{"formula": "LuYBa2O5", "sg": "P1, No. 1", "xc": "PBEsol", "arithmetic mean of the Voigt and Reuss shear moduli [GPa]": 44.04, "VRH Young's modulus [GPa]": 114.2, "highest Γ-point phonon frequency of the simulation cell [cm-1]": 644.7, "mixing enthalpy with respect to Ima2 Ba2Lu2O5 and Ima2 Ba2Y2O5 [meV/atom]": -0.039, "Poisson's ratio (Voigt–Reuss–Hill average)": 0.297, "aggregate compressional wave velocity VP [km/s]": 4.871}
{"formula": "cubic ScN", "xc": "WC", "electronic DOS in a window of about ±0.2 eV centered on the Fermi energy [states/eV per atom]": 0.029}
{"formula": "K2HgGeCl6", "sg": "R3", "xc": "r2SCAN+rVV10 shifted to the HSE06 gap", "long-wavelength refractive index": 2.09, "electronic dielectric constant": 4.35, "refractive index at a wavelength of 589 nm": 2.38, "double refraction at long wavelengths": 0.031, "Δn at 589 nm": 0.043, "photon energy at which the direct absorption coefficient reaches 1 μm⁻¹ [eV]": 2.61}
{"formula": "CaAl2Si6O16·5H2O", "sg": "P21, No. 4", "xc": "r2SCAN", "formation energy per atom [eV per atom]": -2.35}
{"formula": "UZnSbO6", "sg": "P-31c, No. 163", "xc": "r2SCAN+U shifted to the HSE06 gap", "ordinary index no at 589 nm (E ⊥ c)": 2.11, "refractive index for 589 nm light polarised parallel to the c-axis": 2.12}
{"formula": "NbTlO2F2", "sg": "Pc, No. 7", "xc": "r2SCAN", "magnetic moment per atom [μB/atom]": 0.00}
{"formula": "Ba3NaSbO6", "sg": "R-3c, No. 167", "case": "evaluated at temperature T = 600 K", "xc": "r2SCAN", "100 × F_cubic/F_harmonic at classical thermal displacements": 24, "% of heat-carrying phonon scattering from 4ph processes": 10, "tunnelling contribution as a percentage of thermal conductivity": 17}
{"formula": "Na6TeSeH2", "sg": "Fm-3m, No. 225", "xc": "HSE06", "transverse elastic wave velocity in the polycrystal [km/s]": 2.662, "θD^el [K]": 324.2}
{"formula": "La5PdGa2", "sg": "Pbam", "xc": "r2SCAN", "(ρλ)_max (worst transport axis) [×10⁻¹⁶ Ω m²]": 44.5}
{"formula": "pyrochlore Ni2Hg2OF6", "xc": "r2SCAN+U", "highest lattice vibrational frequency [cm-1]": 537, "mean phonon frequency [cm-1]": 254, "equivalent Debye temperature for the first phonon frequency moment [K]": 486, "largest frequency gap in the phonon band structure [cm-1]": 0, "zero-point vibrational energy [meV/atom]": 47.2, "specific heat at constant volume at 298 K [J/g·K]": 0.365}
{"formula": "Cu2SiSe3", "sg": "Cc, No. 9", "xc": "r2SCAN", "highest lattice vibrational frequency [cm-1]": 449, "highest long-wavelength LO phonon frequency ωLO [cm-1]": 445, "mean phonon frequency [cm-1]": 176, "equivalent Debye temperature for the first phonon frequency moment [K]": 338, "largest frequency gap in the phonon band structure [cm-1]": 70, "zero-point vibrational energy [meV/atom]": 32.8}
{"formula": "TiBa2S4", "sg": "Pnma, No. 62", "case": "Nb incorporated on the Ti sublattice", "xc": "r2SCAN+rVV10 with HSE06 band edges", "remark": "further charges may be stable", "number of unpaired electrons (q = +1)": 0.00, "number of unpaired electrons (q = 0)": 1}